Computed values

According to r2SCAN, B2Co3Mg (#191) has a stiffness matrix element C11 of 341 GPa, a stiffness matrix element C12 of 149 GPa, a stiffness matrix element C13 of 132 GPa, a stiffness matrix element C33 of 458 GPa and a stiffness matrix element C44 of 154 GPa.

At the r2SCAN level, F4Ra (#166) shows an average net Bader charge per Ra atom of 1.80 e and an average net Bader charge per F atom of -0.45 e.

At the r²SCAN and r²SCAN+rVV10 level, AuI (#138) shows an electronic part of the relative permittivity (ε_el) of 6.58, a lattice contribution to the permittivity ε_latt of 1.06, an optical refractive index of 2.56, a refractive index anisotropy (Δn) of 0.142, a R (below E_g) of 0.193 and an electronic part of the polarisability (α_el) of 9.91 Å³ per formula unit.

According to HSE06, the (010) facet of Br4GaLi (#14) (Li-terminated, with Br beneath, from the bulk band edges) has a VBM depth below vacuum of 7.9 eV.

According to revPBE, filled skutterudite CeRu4Sb12 (remark: in its own antiferromagnetic order) has a total magnetic moment per atom of 0.0 μB per atom.

At the r2SCAN level, AlHo (#57) shows a shear modulus of elasticity of 49.0 GPa, a Young's modulus of elasticity of 119 GPa, a Poisson coefficient of 0.22, a calculated density of 6.97 g/cm3, a B of 69.9 GPa and a universal anisotropy index A^U of 0.14. When it is measured, the density is 6.892 g/cm³ (X-ray density).

At the r2SCAN level, ordered ZnSiAs1.5P0.5 (#5) shows a hole effective mass at 26 degrees from the direction perpendicular to the ab plane of 0.22 m0, a hole mass along the b-axis of 0.42 m0 and an effective hole mass along a direction 26° from the a axis of 0.62 m0.

According to r2SCAN, AgMnSe4Sn (#74) has an Ag rms displacement from equilibrium along a, ⟨u_a²⟩^(1/2), at 298 K of 0.155 angstrom, an rms displacement of Ag along the b axis at 298 K of 0.128 angstrom, a u_rms of Ag along c at 298 K of 0.142 angstrom, a Mn rms displacement from equilibrium along a, ⟨u_a²⟩^(1/2), at 298 K of 0.112 angstrom, an rms displacement of Mn along the b axis at 298 K of 0.118 angstrom and a u_rms of Mn along c at 298 K of 0.110 angstrom.